DFT results

DFT-r2SCAN gives W4Ir5Ga (P4/mmm, #123) a bulk modulus K of 329 GPa.
DFT-r2SCAN gives Co2Ni3 (I4/mmm, #139) a bulk modulus K of 223 GPa.
DFT-r2SCAN gives YCu2Zn9 (I41/amd, #141) a bulk modulus K of 106 GPa.
DFT-r2SCAN predicts that Hf7P4 (C2/m, #12) has a bulk modulus K of 156 GPa.
PET-OMAD-S (machine-learned potential) gives Ga5N2P3 (Imm2, #44) a bulk modulus K of 102 GPa.
DFT-r2SCAN predicts that PtAu2Zn (P4/mmm, #123) has a bulk modulus K of 177 GPa.
DFT-r2SCAN gives Sc4Co3Rh (Pmmm, #47) a bulk modulus K of 110 GPa.
DFT-r2SCAN predicts that NiGe (P63/mmc, #194) has a bulk modulus K of 155 GPa.
r2SCAN+rVV10 predicts that CrTe2 (P63mc, #186) has a bulk modulus K of 37 GPa.
PET-MAD-S 1.6 (machine-learned potential) gives W2CSi (Imm2, #44) a bulk modulus K of 271 GPa.
DFT-r2SCAN predicts that Co4Ni4Pt (I4/mmm, #139) has a bulk modulus K of 226 GPa.
DFT-r2SCAN gives La2Pt6ZnB (R-3m) a bulk modulus K of 151 GPa.
DFT-r2SCAN predicts that Ca2Pt2O7 (Fd-3m, #227) has a bulk modulus K of 163 GPa.
PET-OMAD-S (machine-learned potential) gives TiMo2N (P4/nmm) a bulk modulus K of 252 GPa.
DFT-r2SCAN gives NbSiO4 (I41/a, #88) a bulk modulus K of 275 GPa.
DFT-r2SCAN predicts that YMgPdZn (F-43m, #216) has a bulk modulus K of 80 GPa.
DFT-r2SCAN predicts that Co15AuGa16 (Fm-3m, #225) has a bulk modulus K of 178 GPa.
MACE-MPA-0 (machine-learned potential) predicts that NbV5 (P-3m1, #164) has a bulk modulus K of 173 GPa.
r2SCAN+rVV10 predicts that C8H16CuN8Pt (P-1) has a bulk modulus K of 14 GPa.
DFT-PBEsol predicts that Sr6SiO8 (Fm-3m) has a bulk modulus K of 100 GPa.
MACE-MPA-0 (machine-learned potential) predicts that ScMnFeB2 (I-4m2, #119) has a bulk modulus K of 164 GPa.
DFT (LDA) gives ScInTe2 (P63/mmc, #194) a bulk modulus K of 41 GPa.
SevenNet-l3i5 (machine-learned potential) predicts that HfTiCr6C4N4 (P-1, #2) has a bulk modulus K of 226 GPa.
DFT-r2SCAN gives Ca6ZnIn5 (Cmmm, #65) a bulk modulus K of 38 GPa.
r2SCAN+rVV10 predicts that OsAsS (P21) has a bulk modulus K of 184 GPa.
DFT-PBEsol gives SrCeH4 (P4/mmm) a bulk modulus K of 49 GPa.
DFT-r2SCAN predicts that NiIrGe2 (P21/m) has a bulk modulus K of 168 GPa.
DFT-r2SCAN predicts that YCuOS (P4/nmm, #129) has a bulk modulus K of 100 GPa.
DFT-PBEsol gives Y2Ir6AlB3 (P-6m2, #187) a bulk modulus K of 236 GPa.
r2SCAN+U gives Na6Mn2AlO3F7 (P3m1) a bulk modulus K of 67 GPa.
PET-OMat-S (machine-learned potential) predicts that Li2CdI4 (C2/m, #12) has a bulk modulus K of 12 GPa.
DFT-r2SCAN predicts that EuTl2 (P63/mmc, #194) has a bulk modulus K of 37 GPa.